At the r2SCAN level, Rb4BeO3 (P-1, triclinic) shows a conduction-band density-of-states effective mass of 0.46 mₑ, an electron effective density of states (Nc) at 300 K of 7.8e+18 cm⁻³, a spacing of the two lowest CBs of 1.85 eV, a hole effective mass of 9.7 mₑ, a DOS effective mass m*_DOS (holes) of 9.1 mₑ and a valence band effective density of states N_v at 300 K of 6.9e+20 cm⁻³. According to r²SCAN+U+rVV10 shifted to the HSE06 gap, Ag3MoCl7 (Cm, monoclinic) has a long-wavelength index of refraction of 2.32, an electronic contribution to the dielectric constant of 5.37, a RI at 589 nm of 1.55, a birefringence in the long-wavelength limit of 0.316, a double refraction for 589 nm light of 0.748 and an optical absorption edge at 1 μm⁻¹ (direct transitions only) of 1.20 eV. At the r2SCAN level, Sr3PdCu (P21/m, monoclinic) shows an incompressibility of 24 GPa. At the r²SCAN+rVV10 level, silicon aluminum oxide glass (Si0.63Al0.37O1.815) (remark: a learned potential made the glass; this method failed its lab check; its conductivities tend to be low) shows a κ at 300 K in the Allen-Feldman model of 0.933 W/m·K and a thermal diffusivity D at T = 300 K of 0.524 mm²/s. According to r²SCAN+U, iron(II) molybdate (P-1, triclinic) has a G of 57 GPa and a tensile modulus of 149 GPa. At the HSE06 + SOC level, K2SiAs2 (Ibam, orthorhombic) shows an undoped conductivity σ divided by scattering time τ at 900 K of 0.00023 ×10¹⁸ per Ω m s. At the r2SCAN level, Mg3Cd3Se2Te4 (P3m1) (+1% biaxial strain in the (0001) plane) shows a lowest zone-center optical phonon frequency (negative if imaginary) of 21.20 cm⁻¹, a mean high-frequency relative permittivity of 5.855 and a zero-frequency electronic refractive index (directional average) of 2.420. According to HSE06 + SOC, ZnSnAsP (I212121, orthorhombic) has a ratio of a-axis electrical conductivity to relaxation time at 600 K without doping of 4.8e-05 ×10¹⁸ per Ω m s, a ratio of a-axis electrical conductivity to relaxation time at 900 K without doping of 0.0038 ×10¹⁸ per Ω m s, an intrinsic electrical conductivity in the b direction divided by the relaxation time at 600 K of 4.9e-05 ×10¹⁸ per Ω m s, an intrinsic electrical conductivity in the b direction divided by the relaxation time at 900 K of 0.0038 ×10¹⁸ per Ω m s, an undoped conductivity σ along lattice vector c divided by scattering time τ at 600 K of 4.5e-05 ×10¹⁸ per Ω m s and an undoped conductivity σ along lattice vector c divided by scattering time τ at 900 K of 0.0035 ×10¹⁸ per Ω m s.